PBEsol+DMFT at 600 K, paramagnetic gives CoSbO$_4$ in I4$_1$md (double counting: following, kelvin: 600) a paramagnet's gap by DMFT of 2.0 eV, a paramagnet's largest lasting local moment along one axis by DMFT of 3.7 μB and a largest instantaneous local moment along one axis by DMFT of 3.75 μB.
DFT (r2SCAN) gives K$_2$NaYF$_6$ in P2$_1$/c a bulk modulus of 41 GPa.
DFT-PBE gives PaUZn$_2$ in F-43m a largest atomic moment of 2.24 μB, a magnetisation of 0.61 T, a size of the spin polarisation at Fermi level of 6 % and a lead of parallel spins over the best other order of 16 meV per magnetic atom.
PBEsol+DMFT at 600 K predicts that calcite-type CoCO$_3$ has a magnetic ions' share of the states at the poorer edge of the gap by DMFT, taken as 0 if there is no gap or a wide band sets it of 14 % and a mean lasting moment of the Co atoms by DMFT of 2.9 μB.
DFT (r2SCAN) predicts that Na$_2$AgHgF$_6$ in P2$_1$/c has a net magnetic moment of 0.0 μB/atom.
r²SCAN+rVV10 gives BaRhN in P6$_3$/mmc a density of 5.53 g/cm³, an energy above competing phases of 36 meV/atom, a cohesive energy of 4.85 eV/atom and a states at Fermi level of 0.14 per eV per atom.
DFT-PBE predicts that AsBr3Ca3 in Pm-3m has a formation energy of -1.8 eV/atom.
DFT (r2SCAN) gives Pr$_3$ZnPO$_4$ in P-3m1 a density of 6.35 g/cm³.
DFT (r2SCAN) predicts that Sr$_2$Pd$_3$P$_3$ in Immm has a net magnetic moment of 0.0 μB/atom.
DFT (r2SCAN) gives half-Heusler LiMgBi a computed band gap of 1.1 eV. Measurements on it find a band gap of 0.4 eV (antifluorite type).
DFT (r2SCAN) predicts that Zr$_2$RuB in P6$_3$/mmc has a bulk modulus of 153 GPa.
r²SCAN, averaged at 300 K gives InAsO$_4$ in I-4 a mean hole mass of 9.12 mₑ.